Computed values

Rb6Zn2O5 in C2/m
functional: r2SCAN
hull distance: 8 meV per atom
cohesive energy: 3.03 eV/atom
density: 4.15 g/cm3

CoGe in Pnma
functional: r2SCAN
remark: One compound that might be among its lowest competing phases, Co19Ge12 (structure by analogy, space group C2, with 31 atoms in its primitive cell), went uncalculated, so the energy above the hull may be too low
hull distance: 0.0 meV per atom

Na3Fe5O9 in C2/c
functional: r2SCAN+U
hull distance: 10 meV per atom
density: 3.81 g/cm3

thallium lead neptunium oxide Tl₂Pb₂NpO₆ in C2/m
functional: r2SCAN
hull distance: 68 meV per atom
cohesive energy: 4.58 eV/atom
density: 8.63 g/cm3
ΔE_f with SOC: -1.681 eV/atom

KBa2P5 in Cmc21
functional: r2SCAN+rVV10
hull distance: 7 meV per atom
cohesive energy: 3.79 eV/atom
density: 3.61 g/cm3

epsilon-Bi₂O₃ in Pccn
functional: r2SCAN
hull distance: 0.0 meV per atom
cohesive energy: 3.90 eV/atom
density: 8.51 g/cm3
ΔE_f with SOC: -1.117 eV/atom
observed: Bi2O3 (P21/c): cohesive energy 3.5977 eV per atom (298 K, standard enthalpy of atomisation), formation enthalpy -577 kJ/mol (298 K); Bi2O3 (α (bismite), P21/c): density 9.371 g/cm³ (X-ray)

rubidium lanthanum cerium sulfide Rb₂La₂CeS₆ in C2/m
functional: r2SCAN+rVV10
hull distance: 54 meV per atom
cohesive energy: 5.11 eV/atom
density: 3.67 g/cm3

strontium palladium oxide Sr₃Pd₂O₆ in C2/c
functional: r2SCAN
hull distance: 0.0 meV per atom
cohesive energy: 4.81 eV/atom
density: 6.12 g/cm3

thallium zinc cobalt fluoride Tl₂ZnCoF₆ in Fm-3m
functional: r2SCAN+U
hull distance: 2 meV per atom
density: 7.63 g/cm3
ΔE_f with SOC: -2.244 eV/atom

potassium beryllium gallium arsenide KBeGaAs₂ in C2/m
functional: r2SCAN
hull distance: 60 meV per atom
cohesive energy: 3.10 eV/atom
density: 3.81 g/cm3

potassium barium rhenium nitride KBa₂ReN₄ in P2₁
functional: r2SCAN
hull distance: 0.0 meV per atom
cohesive energy: 4.86 eV/atom
density: 5.78 g/cm3
ΔE_f with SOC: -0.898 eV/atom

Rb3Ca(AsO4)2 in C2/m
functional: r2SCAN
hull distance: 38 meV per atom
cohesive energy: 4.28 eV/atom
density: 4.00 g/cm3

barium beryllium zirconium sulfide Ba₂BeZrS₅ in Cmc2₁
functional: r2SCAN+rVV10
hull distance: 56 meV per atom
cohesive energy: 5.27 eV/atom
density: 4.09 g/cm3

argyrodite Ag₇PS₆
functional: r2SCAN
hull distance: 0.0 meV per atom
cohesive energy: 3.16 eV/atom
density: 5.72 g/cm3

cesium nickel protactinium sulfide Cs₂Ni₂PaS₄ in C2/m
functional: r2SCAN
hull distance: 22 meV per atom
cohesive energy: 4.51 eV/atom
density: 5.73 g/cm3
ΔE_f with SOC: -1.307 eV/atom

Ba₆Sb₂AsN in P2₁/c
functional: r2SCAN+rVV10
hull distance: 82 meV per atom
cohesive energy: 3.83 eV/atom
density: 5.02 g/cm3
ΔE_f with SOC: -1.150 eV/atom

LaCuNb₂O₇Cl in Pbam
functional: r2SCAN+U
hull distance: 31 meV per atom
density: 5.01 g/cm3

Y3ScC2Se2 in P3m1
functional: r2SCAN
hull distance: 32 meV per atom
cohesive energy: 5.96 eV/atom
density: 5.30 g/cm3

strontium iridium fluoride SrIrF₆ in C2/m
functional: r2SCAN
hull distance: 6 meV per atom
cohesive energy: 4.45 eV/atom
density: 6.14 g/cm3
ΔE_f with SOC: -2.701 eV/atom

Na2CeCoF8 in P2/m
functional: r2SCAN+U
hull distance: 80 meV per atom
density: 4.28 g/cm3

TeSO4 in C2/c
functional: r2SCAN+rVV10
hull distance: 163 meV per atom
cohesive energy: 3.86 eV/atom
density: 3.32 g/cm3
ΔE_f with SOC: -1.023 eV/atom

calcium vanadium oxide Ca₂VO₄ in I-42d
functional: r2SCAN+U
hull distance: 56 meV per atom
density: 3.11 g/cm3

Sr₅Ge₂P₆ in Pbam
functional: r2SCAN+rVV10
hull distance: 48 meV per atom
cohesive energy: 4.02 eV/atom
density: 3.88 g/cm3

potassium thallium neptunium bromide KTl₂NpBr₈ in C2/m
functional: r2SCAN+rVV10
hull distance: 106 meV per atom
cohesive energy: 3.15 eV/atom
density: 4.93 g/cm3
ΔE_f with SOC: -1.249 eV/atom